Computed values

[r2SCAN+D3] Bi2OSe2 (space group P4/nmm): exfoliation energy = 35.6 meV/Å²
[r2SCAN+rVV10] Ni2MnTe3 (space group P2_1/m): exfoliation energy = 26.0 meV/Å²
[r2SCAN+rVV10] In2UI4Cl2 (space group C2/m): exfoliation energy = 14.0 meV/Å², exfoliation energy = 84 meV/atom, layer ionisation energy = 5.73 eV
[r2SCAN+rVV10] Ca6RhPt (space group Amm2): exfoliation energy = 57.0 meV/Å², exfoliation energy = 271 meV/atom, layer states at Fermi level = 0.44 per eV per atom, layer work function = 3.02 eV, layer thickness between outermost nuclei = 4.26 Å